{"compound": "Mg16La6CrCd6", "space_group": "Fm-3m", "method": "DFT-PBE", "unit-cell volume (116 atoms) [Å³]": 2943}
{"compound": "RhNiSi3Ge", "space_group": "P21/m", "method": "DFT-r2SCAN", "unit-cell volume (Z = 2) [Å³]": 174.0}
{"compound": "HgMg₃Te₄", "space_group": "P-43m, No. 215", "method": "MS0", "unit cell volume [Å³]": 272.2, "number of formula units Z": 1}
{"compound": "SrCaAg2Zn2Si4", "space_group": "C222", "method": "MACE-MPA-0 (machine-learned potential)", "unit cell volume [Å³]": 388.1, "number of atoms in the cell": 20}
{"compound": "TiNi2Ga5", "space_group": "I4/mmm", "method": "DFT-r2SCAN", "unit-cell volume (16 atoms) [Å³]": 218.6}
{"compound": "CsSc₃Th₂S₆", "space_group": "R-3m, No. 166", "method": "DFT-r2SCAN", "volume of the conventional unit cell (hexagonal axes, 36 atoms) [Å³]": 814.0}
{"compound": "Ag₅Au₃S₄", "space_group": "P1, No. 1", "method": "DFT-r2SCAN", "cell volume V [Å³]": 272.2, "number of formula units Z": 1}
{"compound": "Nb₄Rh₄SbP₃", "space_group": "P-43m, No. 215", "method": "r2SCAN+rVV10", "conventional cell volume [Å³]": 207.3, "number of formula units Z": 1}
{"compound": "LiPt₂Al", "space_group": "P4/mmm, No. 123", "method": "DFT-r2SCAN", "unit cell volume (4 atoms) [Å³]": 53.68}
{"compound": "indium(I) selenide", "space_group": "Pn-3m, No. 224", "method": "DFT-HSE06", "cell volume (6 atoms) [Å³]": 328.9}
{"compound": "BeHgS₂", "space_group": "I-42d, No. 122", "method": "DFT-r2SCAN", "cell volume (16 atoms) [Å³]": 307.4, "volume per atom [Å³]": 19.21}
{"compound": "YNiO3", "space_group": "P63/mmc", "method": "PET-OMat-S (machine-learned potential)", "volume of the unit cell (Z = 2) [Å³]": 124.8, "volume per atom [Å³]": 12.48}